DFT (r2SCAN) run on Hg3Se2F2 [I213] finished: E_hull = 0.0 meV atom⁻¹, cohesive energy = 2.07 eV atom⁻¹, ρ = 8.79 g cm⁻³, energy of formation including the spin-orbit interaction = -0.895 eV atom⁻¹
DFT (r2SCAN) run on barium fluorozirconate [R-3, no. 148] finished: E_hull = 37 meV atom⁻¹, cohesive energy = 5.76 eV atom⁻¹, ρ = 4.78 g cm⁻³
r2SCAN+rVV10 run on BaAgTaSe4 [P2_1/m, no. 11] finished: E_hull = 59 meV atom⁻¹, cohesive energy = 4.61 eV atom⁻¹, ρ = 6.13 g cm⁻³, energy of formation including the spin-orbit interaction = -1.102 eV atom⁻¹
DFT (r2SCAN) run on Cd2AlTaO6 [P21/c] finished: E_hull = 8 meV atom⁻¹, cohesive energy = 5.52 eV atom⁻¹, ρ = 8.07 g cm⁻³, energy of formation including the spin-orbit interaction = -2.443 eV atom⁻¹
DFT (r2SCAN) run on RaSrEuSbO6 [C2/c] finished: E_hull = 27 meV atom⁻¹, cohesive energy = 5.19 eV atom⁻¹, ρ = 7.45 g cm⁻³, energy of formation including the spin-orbit interaction = -2.685 eV atom⁻¹
r2SCAN+rVV10 run on Rb2SnTeSe2 [P-1] finished: E_hull = 5 meV atom⁻¹, cohesive energy = 3.16 eV atom⁻¹, ρ = 4.19 g cm⁻³, energy of formation including the spin-orbit interaction = -0.984 eV atom⁻¹
DFT (r2SCAN) run on Cs2(OH)F [P21/m] finished: E_hull = 35 meV atom⁻¹, cohesive energy = 3.43 eV atom⁻¹, ρ = 4.29 g cm⁻³
r2SCAN+rVV10 run on C21H18O7 [P1, no. 1] finished: E_hull = 251 meV atom⁻¹, cohesive energy = 5.13 eV atom⁻¹, ρ = 1.53 g cm⁻³
r2SCAN+U run on Mn2TeO6 [Pbcm, no. 57] finished: E_hull = 0.0 meV atom⁻¹, ρ = 5.69 g cm⁻³, energy of formation including the spin-orbit interaction = -1.656 eV atom⁻¹; vs experiment: Mn2TeO6 (trirutile, P42/mnm): density = 5.72 g/cm³ (powder, X-ray density)
DFT (r2SCAN) run on Pb6Sb6S17 [P2_12_12, no. 18] finished: E_hull = 10 meV atom⁻¹, cohesive energy = 3.28 eV atom⁻¹, ρ = 5.68 g cm⁻³, energy of formation including the spin-orbit interaction = -0.378 eV atom⁻¹; vs experiment: Pb6Sb6S17 (moëloite, orthorhombic, P2221): density = 5.86 g/cm³ (calculated from X-ray cell)
r2SCAN+rVV10 run on RbSr2LaBr8 [P2/m, no. 10] finished: E_hull = 99 meV atom⁻¹, cohesive energy = 3.97 eV atom⁻¹, ρ = 3.72 g cm⁻³
DFT (r2SCAN) run on Hf2ZrGeO8 [I-42m, no. 121] finished: E_hull = 11 meV atom⁻¹, cohesive energy = 7.04 eV atom⁻¹, ρ = 8.26 g cm⁻³, energy of formation including the spin-orbit interaction = -3.287 eV atom⁻¹
DFT (r2SCAN) run on CsAlMo2O8 [P-3m1] finished: E_hull = 0.0 meV atom⁻¹, cohesive energy = 5.64 eV atom⁻¹, ρ = 3.66 g cm⁻³
r2SCAN+rVV10 run on NH4In(HPO3)2 [P6_3mc, no. 186] finished: E_hull = 12 meV atom⁻¹, cohesive energy = 4.28 eV atom⁻¹, ρ = 2.90 g cm⁻³
r2SCAN+rVV10 run on calcium tetrafluoroborate [C2/m, no. 12] finished: E_hull = 36 meV atom⁻¹, cohesive energy = 5.44 eV atom⁻¹, ρ = 3.07 g cm⁻³
DFT (r2SCAN) run on MnGa2Se2S2 [C2, no. 5] finished: E_hull = 4 meV atom⁻¹, cohesive energy = 3.69 eV atom⁻¹, ρ = 4.20 g cm⁻³
DFT (r2SCAN) run on LiBiCdF6 [P-31c] finished: E_hull = 58 meV atom⁻¹, cohesive energy = 3.77 eV atom⁻¹, ρ = 5.78 g cm⁻³, energy of formation including the spin-orbit interaction = -2.572 eV atom⁻¹
r2SCAN+U run on MgNi(TeO3)2 [C2/c, no. 15] finished: E_hull = 138 meV atom⁻¹, ρ = 5.80 g cm⁻³, energy of formation including the spin-orbit interaction = -1.472 eV atom⁻¹
r2SCAN+U run on Li9V5Si2O16 [P-1, no. 2] finished: E_hull = 46 meV atom⁻¹, ρ = 3.84 g cm⁻³
r2SCAN+rVV10 run on C6H14CuN2O6 [P21] finished: E_hull = 139 meV atom⁻¹, cohesive energy = 4.37 eV atom⁻¹, ρ = 1.93 g cm⁻³
r2SCAN+rVV10 run on La4SbP2 [Cmcm, no. 63] finished: E_hull = 28 meV atom⁻¹, cohesive energy = 5.32 eV atom⁻¹, ρ = 5.64 g cm⁻³, energy of formation including the spin-orbit interaction = -1.498 eV atom⁻¹
DFT (r2SCAN) run on Ba4GaTaO8 [Cmmm, no. 65] finished: E_hull = 0.0 meV atom⁻¹, cohesive energy = 5.96 eV atom⁻¹, ρ = 7.02 g cm⁻³, energy of formation including the spin-orbit interaction = -2.982 eV atom⁻¹
r2SCAN+rVV10 run on C16H17N3O4 [P-1, no. 2] finished: E_hull = 289 meV atom⁻¹, cohesive energy = 4.87 eV atom⁻¹, ρ = 1.46 g cm⁻³
r2SCAN+rVV10 run on BaSrAuSb [F-43m, no. 216] finished: E_hull = 29 meV atom⁻¹, cohesive energy = 3.76 eV atom⁻¹, ρ = 6.98 g cm⁻³, energy of formation including the spin-orbit interaction = -1.046 eV atom⁻¹